## beta-Li2TiO3 [C2/c]
r2SCAN results
root-mean-square displacement of Li along one axis at 0 K: 0.089 Å
root-mean-square displacement of Ti along one axis at 0 K: 0.043 Å
root-mean-square displacement of O along one axis at 0 K: 0.053 Å

## WOI3 [P42/mnm]
r²SCAN+U+rVV10 results
root-mean-square displacement of W along one axis at 0 K: 0.032 Å
root-mean-square displacement of O along one axis at 0 K: 0.056 Å
root-mean-square displacement of I along one axis at 0 K: 0.043 Å

## orthorhombic GeTe [Pnma, No. 62]
r²SCAN+rVV10 results
root-mean-square displacement of Ge along one axis at 0 K: 0.051 Å
root-mean-square displacement of Te along one axis at 0 K: 0.043 Å

## cubic GeIn7O8Rh [F-43m, No. 216]
r2SCAN results
root-mean-square displacement of In along one axis at 0 K: 0.037 Å
root-mean-square displacement of Rh along one axis at 0 K: 0.031 Å
root-mean-square displacement of Ge along one axis at 0 K: 0.035 Å
root-mean-square displacement of O along one axis at 0 K: 0.056 Å

## monoclinic FeMn2O12P3 [C2/c, No. 15]
r²SCAN+U results
root-mean-square displacement of Mn along one axis at 0 K: 0.039 Å
root-mean-square displacement of Fe along one axis at 0 K: 0.046 Å
root-mean-square displacement of P along one axis at 0 K: 0.040 Å
root-mean-square displacement of O along one axis at 0 K: 0.061 Å

## Ba3LaRhO6 [R-3c]
r2SCAN results
root-mean-square displacement of Ba along one axis at 0 K: 0.036 Å
root-mean-square displacement of La along one axis at 0 K: 0.032 Å
root-mean-square displacement of Rh along one axis at 0 K: 0.031 Å
root-mean-square displacement of O along one axis at 0 K: 0.060 Å

## monoclinic As2La [P21/c, No. 14]
r²SCAN+rVV10 results
root-mean-square displacement of La along one axis at 0 K: 0.035 Å
root-mean-square displacement of As along one axis at 0 K: 0.042 Å

## cubic CsO6Se2Y [Pa-3, No. 205]
r2SCAN results
root-mean-square displacement of Cs along one axis at 0 K: 0.048 Å
root-mean-square displacement of Y along one axis at 0 K: 0.038 Å
root-mean-square displacement of Se along one axis at 0 K: 0.040 Å
root-mean-square displacement of O along one axis at 0 K: 0.069 Å

## triclinic As2O8Pd3 [P-1, No. 2]
r2SCAN results
root-mean-square displacement of Pd along one axis at 0 K: 0.036 Å
root-mean-square displacement of As along one axis at 0 K: 0.036 Å
root-mean-square displacement of O along one axis at 0 K: 0.060 Å

## tetragonal Au2Hf [I4/mmm, No. 139]
r2SCAN results
root-mean-square displacement of Hf along one axis at 0 K: 0.031 Å
root-mean-square displacement of Au along one axis at 0 K: 0.033 Å

## bixbyite In2O3 [Ia-3]
r2SCAN results
root-mean-square displacement of In along one axis at 0 K: 0.032 Å
root-mean-square displacement of O along one axis at 0 K: 0.053 Å

## monoclinic F5FeLi2 [C2/c, No. 15]
r²SCAN+U results
root-mean-square displacement of Li along one axis at 0 K: 0.091 Å
root-mean-square displacement of Fe along one axis at 0 K: 0.042 Å
root-mean-square displacement of F along one axis at 0 K: 0.064 Å

## trigonal CaO6SnTe [P312, No. 149]
r2SCAN results
root-mean-square displacement of Ca along one axis at 0 K: 0.048 Å
root-mean-square displacement of Sn along one axis at 0 K: 0.032 Å
root-mean-square displacement of Te along one axis at 0 K: 0.029 Å
root-mean-square displacement of O along one axis at 0 K: 0.055 Å

## orthorhombic AlGaMnO4 [Cmcm, No. 63]
r²SCAN+U results
root-mean-square displacement of Mn along one axis at 0 K: 0.043 Å
root-mean-square displacement of Ga along one axis at 0 K: 0.038 Å
root-mean-square displacement of Al along one axis at 0 K: 0.044 Å
root-mean-square displacement of O along one axis at 0 K: 0.054 Å

## tetragonal P2Pd2Sr [I4/mmm, No. 139]
r2SCAN results
root-mean-square displacement of Sr along one axis at 0 K: 0.040 Å
root-mean-square displacement of Pd along one axis at 0 K: 0.045 Å
root-mean-square displacement of P along one axis at 0 K: 0.049 Å

## hexagonal K3O13Si2Ta3 [P-62m, No. 189]
r2SCAN results
root-mean-square displacement of K along one axis at 0 K: 0.061 Å
root-mean-square displacement of Ta along one axis at 0 K: 0.028 Å
root-mean-square displacement of Si along one axis at 0 K: 0.039 Å
root-mean-square displacement of O along one axis at 0 K: 0.059 Å

## ZrCuGe2 [P4/nmm]
r2SCAN results
root-mean-square displacement of Zr along one axis at 0 K: 0.035 Å
root-mean-square displacement of Cu along one axis at 0 K: 0.043 Å
root-mean-square displacement of Ge along one axis at 0 K: 0.040 Å

## NaEr(SO4)2 [P21/m]
r2SCAN results
root-mean-square displacement of Na along one axis at 0 K: 0.073 Å
root-mean-square displacement of Er along one axis at 0 K: 0.033 Å
root-mean-square displacement of S along one axis at 0 K: 0.042 Å
root-mean-square displacement of O along one axis at 0 K: 0.062 Å

## tetragonal Pt8V [I4/mmm, No. 139]
r2SCAN results
root-mean-square displacement of V along one axis at 0 K: 0.044 Å
root-mean-square displacement of Pt along one axis at 0 K: 0.029 Å

## orthorhombic La3O6V [Cmc21, No. 36]
r²SCAN+U results
root-mean-square displacement of La along one axis at 0 K: 0.033 Å
root-mean-square displacement of V along one axis at 0 K: 0.041 Å
root-mean-square displacement of O along one axis at 0 K: 0.061 Å

## monoclinic Br2Cu [C2/m, No. 12]
r²SCAN+rVV10 results
root-mean-square displacement of Cu along one axis at 0 K: 0.055 Å
root-mean-square displacement of Br along one axis at 0 K: 0.051 Å

## PbSb2O6-type CaO6Sb2 [P-31m, No. 162]
r2SCAN results
root-mean-square displacement of Ca along one axis at 0 K: 0.048 Å
root-mean-square displacement of Sb along one axis at 0 K: 0.030 Å
root-mean-square displacement of O along one axis at 0 K: 0.054 Å

## cubic O2Th [Fm-3m, No. 225]
r2SCAN results
root-mean-square displacement of Th along one axis at 0 K: 0.025 Å
root-mean-square displacement of O along one axis at 0 K: 0.055 Å

## orthorhombic Mn2S4Ti [Imma, No. 74]
r2SCAN results
root-mean-square displacement of Mn along one axis at 0 K: 0.050 Å
root-mean-square displacement of Ti along one axis at 0 K: 0.052 Å
root-mean-square displacement of S along one axis at 0 K: 0.053 Å

## rhombohedral B6Ba7InO18 [R-3, No. 148]
r2SCAN results
root-mean-square displacement of Ba along one axis at 0 K: 0.040 Å
root-mean-square displacement of In along one axis at 0 K: 0.035 Å
root-mean-square displacement of B along one axis at 0 K: 0.056 Å
root-mean-square displacement of O along one axis at 0 K: 0.064 Å

## monoclinic Bi4O12Ti3
r2SCAN results
root-mean-square displacement of Bi along one axis at 0 K: 0.034 Å
root-mean-square displacement of Ti along one axis at 0 K: 0.039 Å
root-mean-square displacement of O along one axis at 0 K: 0.060 Å

## spinel Al2HgS4
r2SCAN results
root-mean-square displacement of Hg along one axis at 0 K: 0.039 Å
root-mean-square displacement of Al along one axis at 0 K: 0.053 Å
root-mean-square displacement of S along one axis at 0 K: 0.049 Å

## orthorhombic CrO4Sb [Cmmm, No. 65]
r²SCAN+U results
root-mean-square displacement of Cr along one axis at 0 K: 0.035 Å
root-mean-square displacement of Sb along one axis at 0 K: 0.027 Å
root-mean-square displacement of O along one axis at 0 K: 0.052 Å